Simulation summary

1. Ag2ZnSnTe3S in Cm: r²SCAN + spin-orbit coupling (remark: The undoped crystal's own electrons and holes change the coefficient by 10 μV/K or more up to 10¹⁹ per cm³ at 300 K, up to 10²⁰ at 600 K and up to 10²⁰ at 900 K, and the second set's often at heavier doping and lower temperature too. Those values, of which some even have their sign reversed, hang on the gap, and on giving electrons and holes the same relaxation time. r2SCAN usually makes a gap too narrow. HSE06 gives these bands a gap of 0.39 eV) undoped Seebeck coefficient (300 K) -35 μV/K, undoped Seebeck coefficient (600 K) -37 μV/K, undoped Seebeck coefficient (900 K) -32 μV/K
2. P in P-3m1: r²SCAN + spin-orbit coupling (remark: The undoped crystal's own electrons and holes change the coefficient by 10 μV/K or more up to 10¹⁹ per cm³ at 600 K and up to 10²⁰ at 900 K, and the second set's often at heavier doping and lower temperature too. Those values, of which some even have their sign reversed, hang on the gap, and on giving electrons and holes the same relaxation time. r2SCAN usually makes a gap too narrow. HSE06 gives these bands a gap of 0.81 eV) undoped Seebeck coefficient (300 K) -241 μV/K, undoped Seebeck coefficient (600 K) -155 μV/K, undoped Seebeck coefficient (900 K) -133 μV/K
3. cubic Cu3N: r²SCAN + spin-orbit coupling (remark: The undoped crystal's own electrons and holes change the coefficient by 10 μV/K or more up to 10¹⁸ per cm³ at 300 K, up to 10²⁰ at 600 K and up to 10²⁰ at 900 K, and the second set's often at heavier doping and lower temperature too. Those values, of which some even have their sign reversed, hang on the gap, and on giving electrons and holes the same relaxation time. r2SCAN usually makes a gap too narrow. HSE06 gives these bands a gap of 0.76 eV) undoped Seebeck coefficient (300 K) -238 μV/K, undoped Seebeck coefficient (600 K) -176 μV/K, undoped Seebeck coefficient (900 K) -149 μV/K
4. TiCoP in Pnma: r²SCAN + spin-orbit coupling (remark: The undoped crystal's own electrons and holes change the coefficient by 10 μV/K or more up to 10²¹ per cm³ at 300 K, up to 10²¹ at 600 K and up to 10²¹ at 900 K, and the second set's often at heavier doping and lower temperature too. Those values, of which some even have their sign reversed, hang on the overlap, and on giving electrons and holes the same relaxation time. r2SCAN can close a real gap. HSE06 gives these bands no gap) undoped Seebeck coefficient (a, 300 K) 49 μV/K, undoped Seebeck coefficient (a, 600 K) 33 μV/K, undoped Seebeck coefficient (a, 900 K) 11 μV/K, undoped Seebeck coefficient (b, 300 K) 6 μV/K, undoped Seebeck coefficient (b, 600 K) -4 μV/K, undoped Seebeck coefficient (b, 900 K) -4 μV/K
5. PbSnTe2 in R3m: r²SCAN + spin-orbit coupling (remark: The undoped crystal's own electrons and holes change the coefficient by 10 μV/K or more up to 10¹⁹ per cm³ at 300 K, up to 10²⁰ at 600 K and up to 10²⁰ at 900 K, and the second set's often at heavier doping and lower temperature too. Those values, of which some even have their sign reversed, hang on the gap, and on giving electrons and holes the same relaxation time. r2SCAN usually makes a gap too narrow. HSE06 gives these bands a gap of 0.16 eV) undoped Seebeck coefficient (a, 300 K) 39 μV/K, undoped Seebeck coefficient (a, 600 K) 13 μV/K, undoped Seebeck coefficient (c, 300 K) -139 μV/K, undoped Seebeck coefficient (c, 600 K) -120 μV/K, undoped Seebeck coefficient (c, 900 K) -105 μV/K
6. kesterite Cu2ZnGeSe4: r²SCAN + spin-orbit coupling (remark: The undoped crystal's own electrons and holes change the coefficient by 10 μV/K or more up to 10¹⁹ per cm³ at 600 K and up to 10²⁰ at 900 K, and the second set's often at heavier doping and lower temperature too. Those values, of which some even have their sign reversed, hang on the gap, and on giving electrons and holes the same relaxation time. r2SCAN usually makes a gap too narrow. HSE06 gives these bands a gap of 0.99 eV) undoped Seebeck coefficient (a, 300 K) -383 μV/K, undoped Seebeck coefficient (a, 600 K) -200 μV/K, undoped Seebeck coefficient (a, 900 K) -143 μV/K, undoped Seebeck coefficient (c, 300 K) -351 μV/K, undoped Seebeck coefficient (c, 600 K) -178 μV/K, undoped Seebeck coefficient (c, 900 K) -94 μV/K
7. IrGa2 in Cmcm: HSE06 + spin-orbit coupling undoped Seebeck coefficient (a, 300 K) 1 μV/K, undoped Seebeck coefficient (a, 600 K) 2 μV/K, undoped Seebeck coefficient (a, 900 K) 4 μV/K, undoped Seebeck coefficient (b, 300 K) 6 μV/K, undoped Seebeck coefficient (b, 600 K) 12 μV/K, undoped Seebeck coefficient (b, 900 K) 16 μV/K
8. CuGaTeSe in I212121: r²SCAN + spin-orbit coupling (remark: The undoped crystal's own electrons and holes change the coefficient by 10 μV/K or more up to 10¹⁸ per cm³ at 600 K and up to 10¹⁹ at 900 K, and the second set's often at heavier doping and lower temperature too. Those values, of which some even have their sign reversed, hang on the gap, and on giving electrons and holes the same relaxation time. r2SCAN usually makes a gap too narrow. HSE06 gives these bands a gap of 1.09 eV) undoped Seebeck coefficient (300 K) -582 μV/K, undoped Seebeck coefficient (600 K) -284 μV/K, undoped Seebeck coefficient (900 K) -195 μV/K
9. Ga4SbAs3 in P-43m: HSE06 + spin-orbit coupling undoped Seebeck coefficient (600 K) -362 μV/K, undoped Seebeck coefficient (900 K) -230 μV/K
10. In2SnSe in I-42d: r²SCAN + spin-orbit coupling (remark: The undoped crystal's own electrons and holes change the coefficient by 10 μV/K or more up to 10¹⁹ per cm³ at 300 K, up to 10²⁰ at 600 K and up to 10²⁰ at 900 K, and the second set's often at heavier doping and lower temperature too. Those values, of which some even have their sign reversed, hang on the gap, and on giving electrons and holes the same relaxation time. r2SCAN can close a real gap) undoped Seebeck coefficient (300 K) -58 μV/K, undoped Seebeck coefficient (600 K) -62 μV/K, undoped Seebeck coefficient (900 K) -65 μV/K
11. ScTaS4 in P2/m: r²SCAN + spin-orbit coupling (remark: The undoped crystal's own electrons and holes change the coefficient by 10 μV/K or more up to 10¹⁸ per cm³ at 300 K, up to 10¹⁹ at 600 K and up to 10²⁰ at 900 K, and the second set's often at heavier doping and lower temperature too. Those values, of which some even have their sign reversed, hang on the gap, and on giving electrons and holes the same relaxation time. r2SCAN usually makes a gap too narrow. HSE06 gives these bands a gap of 0.70 eV) undoped Seebeck coefficient (best conducting, 300 K) -547 μV/K, undoped Seebeck coefficient (best conducting, 600 K) -336 μV/K, undoped Seebeck coefficient (best conducting, 900 K) -247 μV/K, undoped Seebeck coefficient (second, 300 K) 561 μV/K, undoped Seebeck coefficient (second, 600 K) 386 μV/K, undoped Seebeck coefficient (second, 900 K) 319 μV/K
12. TmCuGe in P63/mmc: DFT-HSE06 undoped Seebeck coefficient (300 K) -11 μV/K, undoped Seebeck coefficient (600 K) -21 μV/K, undoped Seebeck coefficient (900 K) -28 μV/K
13. Zn5Te4Se in P3m1: HSE06 + spin-orbit coupling undoped Seebeck coefficient (600 K) -350 μV/K, undoped Seebeck coefficient (900 K) -279 μV/K
14. Ca2ZnN2 in I4/mmm: HSE06 + spin-orbit coupling undoped Seebeck coefficient (a, 900 K) 7 μV/K, undoped Seebeck coefficient (c, 900 K) 718 μV/K
15. YBi2O4Br in P4/mmm: r²SCAN + spin-orbit coupling undoped Seebeck coefficient (900 K) -504 μV/K
16. Au2B2SeS3 in C2: r²SCAN + spin-orbit coupling undoped Seebeck coefficient (900 K) -430 μV/K
17. AgTiO(AsO4) in C2/c: r²SCAN + spin-orbit coupling (remark: The holes are so heavy that they may hop rather than move in bands, which the calculation assumes) undoped Seebeck coefficient (best conducting, 900 K) -865 μV/K, undoped Seebeck coefficient (second, 900 K) -676 μV/K, undoped Seebeck coefficient (third, 900 K) -158 μV/K
18. Tl3SbS4 in P-1: r²SCAN + spin-orbit coupling undoped Seebeck coefficient (900 K) -356 μV/K
19. MgHg3Se4 in I-42m: HSE06 + spin-orbit coupling undoped Seebeck coefficient (600 K) -455 μV/K, undoped Seebeck coefficient (900 K) -297 μV/K
20. Cu2InGaO4 in P-3m1: r²SCAN + spin-orbit coupling (remark: The undoped crystal's own electrons and holes change the coefficient by 10 μV/K or more up to 10¹⁸ per cm³ at 600 K and up to 10¹⁹ at 900 K, and the second set's often at heavier doping and lower temperature too. Those values, of which some even have their sign reversed, hang on the gap, and on giving electrons and holes the same relaxation time. r2SCAN usually makes a gap too narrow. HSE06 gives these bands a gap of 1.86 eV) undoped Seebeck coefficient (600 K) -404 μV/K, undoped Seebeck coefficient (900 K) -251 μV/K
21. Cu2SiS3 in Imm2: HSE06 + spin-orbit coupling undoped Seebeck coefficient (a, 600 K) -389 μV/K, undoped Seebeck coefficient (a, 900 K) -320 μV/K, undoped Seebeck coefficient (b, 600 K) -928 μV/K, undoped Seebeck coefficient (b, 900 K) -593 μV/K, undoped Seebeck coefficient (c, 600 K) 586 μV/K, undoped Seebeck coefficient (c, 900 K) 425 μV/K
22. Ag2CdSiSe2S2 in C2: HSE06 + spin-orbit coupling undoped Seebeck coefficient (900 K) -693 μV/K
23. Bi4O7 in P-1: r²SCAN + spin-orbit coupling (remark: The undoped crystal's own electrons and holes change the coefficient by 10 μV/K or more up to 10¹⁸ per cm³ at 900 K, and the second set's often at heavier doping and lower temperature too. Those values hang on the gap, and on giving electrons and holes the same relaxation time. r2SCAN usually makes a gap too narrow. HSE06 gives these bands a gap of 2.14 eV) undoped Seebeck coefficient (best conducting, 900 K) -657 μV/K, undoped Seebeck coefficient (second, 900 K) -305 μV/K, undoped Seebeck coefficient (third, 900 K) -395 μV/K
24. PtAu2F6 in P21/c: r²SCAN + spin-orbit coupling (remark: The undoped crystal's own electrons and holes change the coefficient by 10 μV/K or more up to 10¹⁹ per cm³ at 600 K and up to 10²⁰ at 900 K, and the second set's often at heavier doping and lower temperature too. Those values hang on the gap, and on giving electrons and holes the same relaxation time. r2SCAN usually makes a gap too narrow. HSE06 gives these bands a gap of 1.52 eV) undoped Seebeck coefficient (300 K) 28 μV/K, undoped Seebeck coefficient (600 K) 29 μV/K, undoped Seebeck coefficient (900 K) 43 μV/K